Computed values

At the r2SCAN+rVV10 level, rhombohedral Br1 Rb3 Te1 [R3c] shows a unit cell volume (hexagonal axes) of 1512 Å³ and a number of formula units Z of 6.
According to r2SCAN meta-GGA, tetragonal Ca4 Mn1 S5 [P4/nmm] has a unit cell volume (Z = 2) of 460.8 Å³.
According to r2SCAN meta-GGA, In3AlGa2P6 [C2/m] has a unit cell volume (24 atoms) of 446.9 Å³ and a volume per atom of 18.62 Å³.
According to r2SCAN meta-GGA, tetragonal Ac1 Ba1 Tl2 [P4/mmm] has a unit cell volume of 146.8 Å³, a number of formula units Z of 1 and a volume per atom of 36.69 Å³.
According to PET-MAD-S 1.6 (machine-learned potential), trigonal Al4 As5 In2 Sb1 [P3m1] has a unit cell volume of 309.5 Å³ and a number of atoms in the cell of 12.
According to PET-OMAD-S (machine-learned potential), trigonal La1 Sc1 [P-3m1] has a unit cell volume of 114.4 Å³, a number of atoms in the cell of 4 and a volume per atom of 28.61 Å³.
At the PBE+D3 level, rhombohedral ordered InSe0.5S0.5 [R3m] shows a unit cell volume (hexagonal axes) of 340.6 Å³, a number of atoms in the cell of 12 and a volume per atom of 28.39 Å³.
According to r2SCAN meta-GGA, monoclinic Cd1 Cu1 O6 Se2 [P21/c] has a unit cell volume of 572.0 Å³, a number of atoms in the cell of 40 and a volume per atom of 14.30 Å³.
According to vdW-DF2, monoclinic Ba1 Br4 H2 Sr1 [Pm] has a unit cell volume (8 atoms) of 241.2 Å³.
According to DFT (PBEsol), Au4In4Sn3Bi [Pm] has a unit cell volume (12 atoms) of 293.8 Å³ and a volume per atom of 24.48 Å³.
At the r2SCAN+U level, tetragonal Ac2 Ni1 O6 Tc1 [P4/mbm] shows a unit cell volume of 257.6 Å³ and a number of atoms in the cell of 20.
At the PET-OMat-S (machine-learned potential) level, trigonal Au9 Nb1 V2 [P-3m1] shows a unit cell volume (12 atoms) of 213.1 Å³.